monoclinic Ba-Ga-Sn compound Ba$_3$Ga$_2$Sn$_7$ (P2/m) by r2SCAN → calculated fundamental gap including spin–orbit effects 0.00 eV